At the r2SCAN meta-GGA level, IrAgZn<sub>2</sub> (P4/mmm) shows an elastic constant (C11) of 214 GPa, an elastic constant (C12) of 106 GPa, an elastic constant (C13) of 132 GPa, an elastic constant (C33) of 143 GPa, an elastic constant (C44) of 78.9 GPa and an elastic constant (C66) of 89.7 GPa.
According to r2SCAN+rVV10, Bi<sub>2</sub>SnS<sub>4</sub> (C2/m) (remark: elastically unstable) has an elastic constant (C46) of 9.6 GPa.
At the r2SCAN meta-GGA level, Fe<sub>5</sub>Ga<sub>3</sub>Ge<sub>2</sub> (Cmcm) shows an elastic constant (C44) of 55.1 GPa, an elastic constant (C55) of 58.6 GPa and an elastic constant (C66) of 85.5 GPa.
At the r2SCAN+U and HSE06 level, Sc<sub>2</sub>HfVO<sub>6</sub> (R3) shows an elastic constant (C15) of -2.6 GPa.
According to r2SCAN meta-GGA, HfNiPt<sub>2</sub> (P4/mmm) has an elastic constant (C11) of 347 GPa, an elastic constant (C12) of 175 GPa, an elastic constant (C13) of 173 GPa, an elastic constant (C33) of 360 GPa, an elastic constant (C44) of 124 GPa and an elastic constant (C66) of 143 GPa.
At the r2SCAN+rVV10 level, CsAgCl2 (Cmcm) shows an elastic constant (C11) of 31.7 GPa, an elastic constant (C12) of 22.9 GPa, an elastic constant (C13) of 18.8 GPa, an elastic constant (C22) of 43.6 GPa, an elastic constant (C23) of 16.8 GPa and an elastic constant (C33) of 40.1 GPa.
According to r2SCAN meta-GGA, Sr3Mg2Ag4 (C2/m) has an elastic constant (C11) of 51.0 GPa, an elastic constant (C12) of 23.2 GPa, an elastic constant (C13) of 25.2 GPa, an elastic constant (C22) of 64.1 GPa, an elastic constant (C23) of 33.8 GPa and an elastic constant (C33) of 57.3 GPa.
At the r2SCAN meta-GGA level, CoB (I4<sub>1</sub>/amd) shows an elastic constant (C11) of 460 GPa, an elastic constant (C12) of 235 GPa, an elastic constant (C13) of 205 GPa, an elastic constant (C33) of 585 GPa, an elastic constant (C44) of 187 GPa and an elastic constant (C66) of 167 GPa.
According to r2SCAN+rVV10, La6Bi5Te (C2/m) has an elastic constant (C46) of 19.7 GPa.
According to r2SCAN meta-GGA, Ru<sub>4</sub>Al<sub>13</sub> (C2/m) has an elastic constant (C44) of 86.9 GPa, an elastic constant (C55) of 73.8 GPa, an elastic constant (C66) of 79.1 GPa, an elastic constant (C15) of -10.9 GPa, an elastic constant (C25) of -24.5 GPa and an elastic constant (C35) of 28.3 GPa.
According to r2SCAN meta-GGA, SrSnO3 (P21/m) has an elastic constant (C11) of 125 GPa, an elastic constant (C12) of 60.6 GPa, an elastic constant (C13) of 50.1 GPa, an elastic constant (C22) of 173 GPa, an elastic constant (C23) of 46.9 GPa and an elastic constant (C33) of 100 GPa.
At the r2SCAN meta-GGA level, ZnSnF<sub>6</sub> (R-3) shows an elastic constant (C11) of 52.3 GPa, an elastic constant (C12) of -9.2 GPa, an elastic constant (C13) of 25.9 GPa, an elastic constant (C33) of 87.5 GPa, an elastic constant (C44) of 43.5 GPa and an elastic constant (C14) of -19.2 GPa.